{"formula": "CaIn2(0001)", "sg": "P63/mmc", "case": "In termination above In", "xc": "r²SCAN", "work function [eV]": 3.7}
{"formula": "Ni2SnTe2", "case": "freestanding sheet, two layers, turned 180°, Te over Te", "xc": "HSE06+D3(BJ)", "calculated band gap [eV]": 0.0}
{"formula": "Ba3CrSn2O9", "sg": "C2/m", "xc": "r²SCAN+U", "mean Bader charge (Ba) [e]": 1.58, "mean Bader charge (Cr) [e]": 2.10, "mean Bader charge (Sn) [e]": 2.57, "mean Bader charge (O) [e]": -1.33}
{"formula": "Rh3Zn7", "sg": "C2/m", "xc": "r²SCAN", "permittivity at 633 nm (ε1)": -3.8, "permittivity at 633 nm (ε2)": 13}
{"formula": "Ge8Se7S", "sg": "P-1", "xc": "r²SCAN+rVV10", "highest phonon frequency [cm-1]": 291, "highest longitudinal phonon frequency at gamma [cm-1]": 291, "mean phonon frequency [cm-1]": 140, "Debye temperature of the mean phonon frequency [K]": 269, "widest phonon gap [cm-1]": 37, "zero point energy [meV/atom]": 26.1}
{"formula": "FeCoNi2", "sg": "P4/mmm", "xc": "MACE-MPA-0 (machine-learned potential)", "remark": "without LO-TO splitting", "top optical phonon [cm⁻¹]": 260}
{"formula": "Mg4CuIn3", "sg": "P4/mmm", "xc": "r²SCAN", "states at the Fermi level per eV per atom of its element (Cu 3d)": 0.052, "states at the Fermi level per eV per atom of its element (In 5s)": 0.11, "states at the Fermi level per eV per atom of its element (In 5p)": 0.39}
{"formula": "EuTl3", "sg": "Pm-3m", "xc": "r²SCAN+U", "magnon bandwidth [meV]": 3.1}
{"formula": "Ba3Sc2MoO9", "sg": "P-3m1", "case": "conduction-band electrons", "xc": "HSE06 + spin-orbit coupling", "Seebeck coefficient at 300 K (doping 1e+18 per cm³) [μV/K]": -690, "Seebeck coefficient at 300 K (doping 1e+19 per cm³) [μV/K]": -492, "Seebeck coefficient at 300 K (doping 1e+20 per cm³) [μV/K]": -296, "Seebeck coefficient at 300 K (doping 1e+21 per cm³) [μV/K]": -117}
{"formula": "La4Ti9Si4O30", "sg": "C2/m", "xc": "r²SCAN+U", "log moment slope with log volume": 0.32, "hydrostatic bulk modulus [GPa]": 147}
{"formula": "a-Si:H (45 at.% H, mass density 2.042 g cm⁻³)", "xc": "r²SCAN+rVV10", "remark": "a learned potential made the glass; this method failed its lab check; its conductivities tend to be low", "Allen-Feldman thermal conductivity (600 K) [W/(m K)]": 0.611}
{"formula": "SrHfO3 (strontium hafnate)", "sg": "R-3c", "xc": "HLE16", "mean electronic relative permittivity": 4.012, "long-wavelength refractive index (mean over directions)": 2.003, "birefringence (extraordinary less ordinary index)": -0.031}
{"formula": "YRhO3", "sg": "Pnma", "case": "at 600 K", "xc": "r²SCAN", "median free path (heat carriers) [nm]": 6.5, "median speed (heat carriers) [km/s]": 3.2, "median lifetime (heat carriers) [ps]": 1.7}
{"formula": "Fe17Ti6O32", "sg": "P1", "xc": "r²SCAN+U", "net moment [μB per atom]": 0.0}
{"formula": "D024 HfPd3", "case": "hole-type charge carriers", "xc": "HSE06 + spin-orbit coupling", "Seebeck coefficient at 300 K (doping 1e+18 per cm³) [μV/K]": 1, "Seebeck coefficient at 300 K (doping 1e+19 per cm³) [μV/K]": 1, "Seebeck coefficient at 300 K (doping 1e+20 per cm³) [μV/K]": 1, "Seebeck coefficient at 300 K (doping 1e+21 per cm³) [μV/K]": 2}
{"formula": "Ca4Bi2Te", "sg": "I-42d", "xc": "r²SCAN + spin-orbit coupling", "remark": "The undoped crystal's own electrons and holes change the coefficient by 10 μV/K or more up to 10¹⁸ per cm³ at 900 K, and the second set's often at heavier doping and lower temperature too. Those values hang on the gap, and on giving electrons and holes the same relaxation time. r2SCAN usually makes a gap too narrow. HSE06 gives these bands a gap of 1.19 eV", "undoped carriers of each sign (600 K) [per cm³]": 7.3e+15, "undoped carriers of each sign (900 K) [per cm³]": 3.9e+17}